{"formula": "CeRu2Si2", "sg": "I4/mmm, tetragonal", "xc": "SCAN", "remark": "other calculations of this phase find no net moment", "total spin moment [μB/formula unit]": 0.97}
{"formula": "Mg3Si2Te6", "sg": "P-31c", "xc": "r²SCAN+rVV10", "net magnetisation per formula unit [μ_B]": 0.00}
{"formula": "MnCo4Pd", "sg": "P2/m", "xc": "DFT (LDA)", "remark": "another spin order may be lower", "total magnetic moment [μB per formula unit]": 10.35}
{"formula": "SmHfZr4GeNbO16", "sg": "P2221, orthorhombic", "xc": "DFT (r2SCAN)", "remark": "4f moments left out", "total magnetic moment [μB per formula unit]": 0.00}
{"formula": "CoNi3", "sg": "P63/mmc, hexagonal", "xc": "DFT (LDA)", "magnetic moment [μB per formula unit]": 3.50}
{"formula": "2H-WSeS", "sg": "P63mc, hexagonal", "xc": "optB86b-vdW", "total magnetic moment [μB per formula unit]": 0.00}
{"formula": "Rb2Pu2F7", "sg": "Cmmm, orthorhombic", "xc": "DFT (r2SCAN)", "magnetic moment [μB/formula unit]": 10.99}
{"formula": "Ni2Ta7C4S6", "sg": "R-3m, rhombohedral", "xc": "r²SCAN+rVV10", "magnetic moment [μB/formula unit]": 0.00}
{"formula": "Y2MgFe2", "sg": "P4/mbm, tetragonal", "xc": "DFT (r2SCAN)", "magnetic moment [μB per formula unit]": 3.71}
{"formula": "AgNi2Co3", "sg": "P4/mmm", "xc": "vdW-DF-cx", "remark": "another spin order may be lower", "total magnetic moment per formula unit [μB]": 6.44}
{"formula": "CsScTe3", "sg": "P21/c, monoclinic", "xc": "DFT (r2SCAN)", "net moment [μB/formula unit]": 0.00}
{"formula": "BaSr3Zr4O12", "sg": "Pm, monoclinic", "xc": "DFT (r2SCAN)", "net magnetic moment [μB per formula unit]": 0.00}
{"formula": "BaPbCl2F2", "sg": "P4mm, tetragonal", "xc": "r²SCAN+rVV10", "magnetic moment per formula unit [μB]": 0.00}
{"formula": "Ti4Ta2Sn3C4", "sg": "P-6m2, hexagonal", "xc": "DFT (r2SCAN)", "net magnetisation per formula unit [μ_B]": 0.00}
{"formula": "WRu2Be", "sg": "Fm-3m, cubic", "xc": "DFT (r2SCAN)", "total spin moment per formula unit [μB]": 0.00}
{"formula": "BaMo2O5F4", "sg": "P21", "xc": "HSE06+D3", "net magnetisation [μB per formula unit]": 0.00}
{"formula": "Ag3Mg2AsO6", "sg": "P63/mcm, hexagonal", "xc": "DFT (r2SCAN)", "magnetic moment [μB per formula unit]": 0.00}
{"formula": "barium monoferrite (BaFe2S4)", "xc": "AM05", "magnetic moment [μB per formula unit]": 0.00}
{"formula": "CuCoAuSe3", "sg": "P3m1, trigonal", "xc": "r²SCAN+rVV10", "net magnetic moment [μB per formula unit]": 0.00}
{"formula": "Pu3As2O2", "sg": "C2/m, monoclinic", "xc": "DFT (r2SCAN)", "magnetic moment [μB per formula unit]": 14.0}
{"formula": "LiPdAs", "sg": "F-43m, cubic", "xc": "DFT (r2SCAN)", "net magnetisation [μB per formula unit]": 0.00}
{"formula": "MgScW3N6", "sg": "P-31m, trigonal", "xc": "DFT (r2SCAN)", "total magnetic moment [μB per formula unit]": 0.00}
{"formula": "Sc5MnCu4", "sg": "P4/mmm, tetragonal", "xc": "hybrid DFT (HSE06)", "remark": "other calculations of this phase find no net moment", "magnetic moment [μB/formula unit]": 3.18}
{"formula": "perovskite KNiF3", "xc": "r²SCAN0", "remark": "other calculations of this phase find no net moment", "magnetic moment per formula unit [μB]": 2.0}